DFT-r2SCAN gives Sr₂Pt₆SiP (R3̄m) a worst-axis resistivity scaling figure of merit ρ_0 × λ of 46.5 ×10⁻¹⁶ Ω m².
DFT-r2SCAN gives CaMg₁₂Zn₅ (Immm) a worst-axis resistivity scaling figure of merit ρ_0 × λ of 15.9 ×10⁻¹⁶ Ω m².
DFT-r2SCAN predicts that Fr₂GdF₆ (P6̄2m) has a worst-axis resistivity scaling figure of merit ρ_0 × λ of 221 ×10⁻¹⁶ Ω m² and a degree of transport spin polarisation of -100 %.
DFT-r2SCAN gives Y2Pt3Zn5 (Cmc21) a worst-axis resistivity scaling figure of merit ρ_0 × λ of 53.9 ×10⁻¹⁶ Ω m².
DFT-r2SCAN gives Th₃Ni₂B₂C₃ (I4/mmm) a worst-axis resistivity scaling figure of merit ρ_0 × λ of 38.6 ×10⁻¹⁶ Ω m².
DFT-r2SCAN predicts that Y₇Ni₂Zn (P4/mbm) has a worst-axis resistivity scaling figure of merit ρ_0 × λ of 32.3 ×10⁻¹⁶ Ω m² and a degree of transport spin polarisation of -19 %.
DFT-r2SCAN predicts that Ti₂IrPdCu₂In₂ (P4̄m2) has a worst-axis resistivity scaling figure of merit ρ_0 × λ of 17.8 ×10⁻¹⁶ Ω m².
DFT-r2SCAN predicts that Au8GeSb2 (C2/m) has a worst-axis resistivity scaling figure of merit ρ_0 × λ of 21.0 ×10⁻¹⁶ Ω m².
DFT-r2SCAN gives Sr₂Pd₃PtSi₄ (P4̄m2) a worst-axis resistivity scaling figure of merit ρ_0 × λ of 37.7 ×10⁻¹⁶ Ω m².
r2SCAN+rVV10 gives La₅PSe₄ (I4/mmm) a worst-axis resistivity scaling figure of merit ρ_0 × λ of 21.7 ×10⁻¹⁶ Ω m².
r2SCAN+rVV10 predicts that ordered LaTe₀.₅Se₀.₁₂₅S₀.₃₇₅ (R3̄m) has a worst-axis resistivity scaling figure of merit ρ_0 × λ of 109 ×10⁻¹⁶ Ω m².
DFT-r2SCAN gives Hf₄CuGe (I422) a worst-axis resistivity scaling figure of merit ρ_0 × λ of 17.6 ×10⁻¹⁶ Ω m² and a degree of transport spin polarisation of 4 %.